Task: estimate the DFT-r2SCAN result for Ca3Ta2O8 (C2/c) (at 300 K).
Answer: lattice thermal conductivity within one 100 nm grain (a) 1.9 W/(m K), lattice thermal conductivity within one 100 nm grain (b) 1.5 W/(m K) and lattice thermal conductivity within one 100 nm grain (c) 1.8 W/(m K)

Task: estimate the r²SCAN+rVV10 shifted to the HSE06 gap result for KMgAsI$_6$ (P312).
Answer: onset of direct absorption at 1 per μm 3.16 eV, calculated onset above band gap 0.03 eV, onset of direct absorption at 10 per μm 3.26 eV, direct absorption at 589 nm 0.00 per μm and efficiency of an ideal solar cell 0.5 μm thick by direct absorption 3.0 %

Q: What does DFT-r2SCAN give for Sc$_2$SbS (R-3m)?
A: The states at Fermi level with spin-orbit coupling is 0.47 per eV per atom.

Q: What does DFT-r2SCAN give for Ni5Sb (Cmmm)?
A: The unscreened plasma energy of free electrons is 4.12 eV, the least unscreened plasma energy over polarisations is 3.79 eV, the lowest plasmon is 17.07 eV, the plasmonic quality −ε1/ε2 at 633 nm is 0.43, the sunlight absorbed by an opaque piece is 35 % and the daylight through a 10 nm film is 24 %.

Q: What does DFT-r2SCAN give for Pb$_4$Hf$_3$TiO$_{12}$ (Pc)?
A: The calculated band gap is 3.21 eV.

Task: estimate the r²SCAN+rVV10 with HSE06 band edges result for Pd(111) on B2O3(01−11) (trigonal boria structure).
Answer: electron barrier 3.59 eV

Q: What does HSE06 + spin-orbit coupling give for La$_2$Ti$_2$O$_5$Se$_2$ (C2/m)?
A: The undoped Seebeck coefficient (900 K) is 274 μV/K.

Task: estimate the vdW-DF result for Si$_7$GeSn$_6$ (Imm2) (remark: doubtful: it includes the strain energy of another functional's geometry).
Answer: formation energy 0.20 eV per atom

Task: estimate the MS2 result for gillespite I (BaFeSi$_4$O$_{10}$).
Answer: spin moment of Fe 3.33 μB

Q: What does DFT-PBEsol give for ordered PbS₀.₂₅Se₀.₂₅Te₀.₅ (R3̄m, No. 166)?
A: The lowest optical phonon at the zone centre (negative if imaginary) is 37.18 cm⁻¹.

Q: What does DFT-r2SCAN give for Fe$_5$Si$_2$S (R-3m)?
A: The density is 6.21 g/cm³, the energy above competing phases is 124 meV/atom, the cohesive energy is 4.64 eV/atom and the states at Fermi level is 0.34 per eV per atom.

Task: estimate the r²SCAN+rVV10 result for Cs$_2$TlYBr$_6$ (P2$_1$/c).
Answer: field gradient Vzz (Y) 0.89 ×10²¹ V/m² and field gradient's asymmetry (Y) 0.71